orthorhombic V<sub>4</sub>WMo<sub>3</sub> (space group Pmmm, orthorhombic); r2SCAN; V 3d PDOS at E<sub>F</sub> (states/eV/V atom): 0.60; W 5d PDOS at E<sub>F</sub> (states/eV/W atom): 0.47; Mo 4d PDOS at E<sub>F</sub> (states/eV/Mo atom): 0.45
δ-NiIn; r2SCAN; Ni 3d PDOS at E<sub>F</sub> (states/eV/Ni atom): 0.51; In 5s PDOS at E<sub>F</sub> (states/eV/In atom): 0.047; In 5p PDOS at E<sub>F</sub> (states/eV/In atom): 0.24